{"formula": "face-centered cubic gold", "xc": "optB86b-vdW", "cell volume V [Å³]": 69.92, "number of atoms in the cell": 4, "volume per atom [Å³]": 17.48}
{"formula": "Re3PN", "sg": "Cmcm", "xc": "r2SCAN", "unit cell volume (Z = 4) [Å³]": 246.2}